Ba₂AuTaO₆ (P2₁/m) was studied in HSE06 with spin-orbit coupling where it matters, at 300 K, where its hole density-of-states effective mass (HSE06) equals 4.41 mₑ.